Within r²SCAN, Rb2Co2NpS4 (space group C2/m) is found to have a volume of the conventional unit cell (Z = 2) of 429.7 Å³ and a volume per atom of 23.87 Å³. Within LDA, SnGe3C6 (space group R3m) is found to have a volume of the conventional unit cell (hexagonal axes) of 338.5 Å³ and a number of atoms in the cell of 30. Mg2GeCoO4 (space group R3m) was studied in SevenNet-l3i5 (machine-learned potential), where its cell volume V (hexagonal axes) equals 251.0 Å³ and its number of atoms in the cell equals 24. Within PET-OMat-S (machine-learned potential), Zr3Pt intermetallic (space group Cmcm) is found to have a volume of the conventional unit cell of 342.2 Å³ and a number of atoms in the cell of 16. orthorhombic TaLaO4 was studied in SevenNet-l3i5 (machine-learned potential), where its unit-cell volume (Z = 4) equals 337.2 Å³ and its volume per atom equals 14.05 Å³. Within r²SCAN, CsAuO (space group I4/mmm) is found to have a conventional cell volume of 648.2 Å³ and a number of atoms in the cell of 24. Within r²SCAN, La5Ge4 (lanthanum germanide) (space group C2/m) is found to have a cell volume V of 508.4 Å³ and a number of formula units Z of 2. Within SCAN, Ba-122 (Fe2BaAs2) (remark: doubtful: a missing or small moment may come from starting with too little spin, or none) is found to have a volume of the conventional unit cell of 192.1 Å³ and a number of atoms in the cell of 10. Si4B4O7N4H2 (space group C2) was studied in r²SCAN, where its volume of the unit cell equals 1019 Å³ and its number of atoms in the cell equals 84. GeTe2Se2S6O18F6 (space group P-1) was studied in HSE06+D3, where its volume of the conventional unit cell (35 atoms) equals 582.4 Å³. Within rVV10, InSbSe3 (space group Cmc21) is found to have a unit cell volume (20 atoms) of 558.3 Å³. W2GeSi3 (space group P4/mmm) was studied in GGA-PBEsol, where its conventional cell volume (12 atoms) equals 164.9 Å³. Within r²SCAN+U, pyrochlore Lu2Ge2O7 is found to have a unit-cell volume (Z = 8) of 945.1 Å³. Ta6S (tantalum sulfide) (space group P-1) was studied in GGA-PBEsol, where its unit cell volume (Z = 2) equals 239.8 Å³. Within r²SCAN-L, IrCoGeSi3 (space group R3m) is found to have a conventional cell volume (hexagonal axes, 18 atoms) of 263.2 Å³ and a volume per atom of 14.62 Å³. Ta3Sb5O16 (space group P-1) was studied in r²SCAN, where its unit cell volume equals 324.2 Å³ and its number of atoms in the cell equals 24. antifluorite K2Se (space group Fm-3m) was studied in HSEsol, where its cell volume (12 atoms) equals 439.9 Å³. Tl4P2O7 (space group P-3m1) was studied in r²SCAN, where its conventional cell volume (13 atoms) equals 217.6 Å³. Within PET-OMAD-S (machine-learned potential), NbV2As (niobium vanadium arsenide) (space group Ama2) is found to have a cell volume (Z = 4) of 226.1 Å³ and a volume per atom of 14.13 Å³. Within r²SCAN+U, Bi3CoO6 (bismuth cobalt oxide) (space group Cmc2_1) is found to have a unit cell volume (Z = 4) of 615.2 Å³. Within r²SCAN, Ca3ZnAl3Si2 (space group P-62m) is found to have a conventional cell volume of 183.4 Å³ and a number of formula units Z of 1. SrMg2Zn2O5 (strontium magnesium zinc oxide) (space group C2/m) was studied in MACE-MPA-0 (machine-learned potential), where its cell volume equals 235.9 Å³ and its number of formula units Z equals 2. Sn2ZrSe6 (space group R-3) was studied in HSE06+D3(BJ), where its volume of the unit cell (hexagonal axes, 27 atoms) equals 667.9 Å³ and its volume per atom equals 24.74 Å³. Within mBEEF, GaScInN3 (gallium scandium indium nitride) (space group Imm2) is found to have a volume of the unit cell (12 atoms) of 135.1 Å³ and a volume per atom of 11.26 Å³.